orthorhombic WF6 by r2SCAN+rVV10, harmonic → maximum phonon frequency (dispersion-corrected r2SCAN) 765 1/cm, S_vib(298 K, r2SCAN+vdW) 190.4 J/(mol K), r2SCAN+vdW most imaginary phonon frequency (negative, or 0 if there are no imaginary modes) 0 1/cm
Ag14AuGa (No. 38) by r2SCAN meta-GGA → energy above hull (E_hull) 16 meV atom⁻¹, cohesive energy Ec 2.92 eV atom⁻¹, DOS at the Fermi level 0.25 per eV per atom, unenhanced Sommerfeld coefficient γ 9.4 mJ/(mol K²), volumetric mass density 10.72 g/cm3, formation enthalpy with spin-orbit coupling -0.013 eV atom⁻¹
Hf4CoP (No. 124) by r2SCAN meta-GGA → molar heat capacity at constant volume at 50 K 54.0 J/(mol K), molar heat capacity at constant volume at 100 K 104.4 J/(mol K), molar heat capacity at constant volume at 200 K 135.0 J/(mol K), molar heat capacity at constant volume at 298 K 142.8 J/(mol K), molar heat capacity at constant volume at 600 K 147.6 J/(mol K), molar heat capacity at constant volume at 1000 K 148.8 J/(mol K)
BaSrAg2Sb2 (No. 164) by DFT (PBEsol) → wavenumber of the lowest-lying optical phonon at the Brillouin zone centre (negative if imaginary) 42.68 1/cm, αV/3 (300 K) 13.98 ppm/K, α⊥c(300 K) 13.87 ppm/K, CTE ∥ c at room temperature 14.22 ppm/K, mode-averaged Grüneisen parameter at room temperature 1.275, CP(T = 300 K) 148.98 J/(mol K)
GaB3N4 (No. 8) by r2SCAN meta-GGA → αV/3 (300 K) 3.765 ppm/K, mode-averaged Grüneisen parameter at room temperature 1.269, CP(T = 300 K) 93.20 J/(mol K), 298.15 K entropy 56.272 J/(mol K)
CrRhIr (No. 107) by r2SCAN meta-GGA → energy above hull (E_hull) 57 meV atom⁻¹, cohesive energy Ec 5.50 eV atom⁻¹, DOS at the Fermi level 0.85 per eV per atom, unenhanced Sommerfeld coefficient γ 6.00 mJ/(mol K²), volumetric mass density 14.08 g/cm3, formation enthalpy with spin-orbit coupling -0.155 eV atom⁻¹
Sr3Ag8Al3 (C2/m) by r2SCAN meta-GGA → energy above hull (E_hull) 58 meV atom⁻¹, cohesive energy Ec 3.02 eV atom⁻¹, DOS at the Fermi level 0.42 per eV per atom, unenhanced Sommerfeld coefficient γ 13.9 mJ/(mol K²), volumetric mass density 6.43 g/cm3
ZrPTe (No. 129) by r2SCAN+rVV10 → energy above hull (E_hull) 9 meV atom⁻¹, cohesive energy Ec 5.10 eV atom⁻¹, DOS at the Fermi level 0.23 per eV per atom, unenhanced Sommerfeld coefficient γ 1.65 mJ/(mol K²), volumetric mass density 6.06 g/cm3, formation enthalpy with spin-orbit coupling -1.084 eV atom⁻¹